DFT results

crystal; space group; method; electric field gradient (EFG) Vzz at calcium nuclei [×10²¹ V/m²]; Ca-site field-gradient asymmetry parameter; absolute value of eQV_zz/h at the calcium nucleus [MHz]; highest NQR transition frequency for Ca [MHz]; electric field gradient (EFG) Vzz at manganese nuclei [×10²¹ V/m²]; Mn-site field-gradient asymmetry parameter
Ca2Mn2N3; #12; DFT-r2SCAN; -4.37; 0.51; 4.31; 0.900; -4.96; 0.01